Q: What does r²SCAN give for CaNi2Al5 (Immm, no. 71)?
A: The energy above hull is 24 meV/atom, the cohesive energy is 4.18 eV/atom, the states at Fermi level is 0.33 per eV per atom, the unenhanced Sommerfeld coefficient is 6.24 mJ/(mol K²) and the density is 3.65 g/cm³.

Q: What does r²SCAN give for BaMgRhSi (P4/nmm, no. 129)?
A: The energy above hull is 93 meV/atom, the cohesive energy is 4.03 eV/atom, the states at Fermi level is 0.35 per eV per atom, the unenhanced Sommerfeld coefficient is 3.28 mJ/(mol K²) and the density is 4.43 g/cm³.

Task: estimate the PBEsol+DMFT result for Mo3Co3Cu (R3m, no. 160) (at 16 GPa).
Answer: electronic heat capacity coefficient γ 27.027 mJ/(mol K²)

Q: What does r2SCAN+rVV10 give for CaAg2PbCl8 (P2/m, no. 10)?
A: The energy above hull is 67 meV/atom, the cohesive energy is 3.13 eV/atom, the states at Fermi level is 0.35 per eV per atom, the unenhanced Sommerfeld coefficient is 9.8 mJ/(mol K²), the density is 3.97 g/cm³ and the formation energy with spin-orbit coupling is -1.267 eV/atom.

Task: estimate the r²SCAN result for Au2Ga2Al (P63/mmc, no. 194).
Answer: energy above hull 23 meV/atom, cohesive energy 3.50 eV/atom, states at Fermi level 0.25 per eV per atom, unenhanced Sommerfeld coefficient 3.00 mJ/(mol K²), density 10.04 g/cm³ and formation energy with spin-orbit coupling -0.310 eV/atom

Q: What does r2SCAN+rVV10 give for melt-quenched amorphous Sb0.41Te0.59 (remark: a learned potential made the glass)?
A: The vibrational entropy at 300 K is 6.12 k_B per atom and the zero-point energy is 16.6 meV/atom.

Task: estimate the r²SCAN result for Mg5Rh4Pt (P4/mmm, no. 123).
Answer: energy above hull 12 meV/atom, cohesive energy 4.16 eV/atom, states at Fermi level 0.39 per eV per atom, unenhanced Sommerfeld coefficient 9.1 mJ/(mol K²), density 8.14 g/cm³ and formation energy with spin-orbit coupling -0.553 eV/atom

Task: estimate the r²SCAN result for YSc3Rh (Pmmn, no. 59).
Answer: energy above hull 105 meV/atom, cohesive energy 4.67 eV/atom, states at Fermi level 0.98 per eV per atom, unenhanced Sommerfeld coefficient 11.60 mJ/(mol K²) and density 4.62 g/cm³

Task: estimate the r²SCAN result for FeCu (Cmme, no. 67).
Answer: energy above hull 65 meV/atom, cohesive energy 4.21 eV/atom, states at Fermi level 0.47 per eV per atom, unenhanced Sommerfeld coefficient 2.22 mJ/(mol K²) and density 8.45 g/cm³

Q: What does r2SCAN+rVV10 give for Cs3Ce2ZrS6 (C2/m)?
A: The energy above hull is 59 meV/atom, the cohesive energy is 4.92 eV/atom, the states at Fermi level is 0.48 per eV per atom, the unenhanced Sommerfeld coefficient is 13.6 mJ/(mol K²) and the density is 4.57 g/cm³.

Task: estimate the PBEsol+DMFT result for RhCo2Ni (Pmm2, no. 25) (-0.75% biaxial strain in the (001) plane).
Answer: electronic heat capacity coefficient γ 54.68 mJ/(mol K²)

Task: estimate the a learned potential, harmonic, at constant volume, without any electrons' part, on a structure that the potential relaxed and DFT didn't result for ScAlZrSe5 (Pm).
Answer: harmonic heat capacity at 298 K by a learned potential 185.6 J/(mol K)

Task: estimate the r²SCAN result for zinc hexafluorosilicate (ZnSiF6) (R-3, no. 148).
Answer: isochoric heat capacity (50 K) 23.2 J/(mol K), isochoric heat capacity (100 K) 62.4 J/(mol K), isochoric heat capacity (200 K) 119.2 J/(mol K), isochoric heat capacity (298 K) 150.4 J/(mol K), isochoric heat capacity (600 K) 184.0 J/(mol K) and isochoric heat capacity (1000 K) 193.6 J/(mol K)

Q: What does r2SCAN+rVV10 give for CdIn4As4Se (R3m, no. 160)?
A: The isochoric heat capacity (50 K) is 97 J/(mol K), the isochoric heat capacity (100 K) is 174 J/(mol K), the isochoric heat capacity (200 K) is 225 J/(mol K), the isochoric heat capacity (298 K) is 238 J/(mol K), the isochoric heat capacity (600 K) is 246 J/(mol K) and the isochoric heat capacity (1000 K) is 248 J/(mol K).

Task: estimate the PBEsol+DMFT result for Ru2PtCuAl2 (P4/mmm, no. 123).
Answer: electronic heat capacity coefficient γ 17.388 mJ/(mol K²)

Q: What does PET-OMAD-S (machine-learned potential) give for AgPt3 (Pmmm)?
A: The lowest optical phonon at the zone centre (negative if imaginary) is 79.44 cm⁻¹, the mean linear thermal expansion coefficient at 300 K is 9.734 10⁻⁶/K, the mean Grüneisen parameter at 300 K is 2.396, the heat capacity at constant pressure at 300 K is 98.64 J/(mol K) and the entropy at 298.15 K is 160.68 J/(mol K).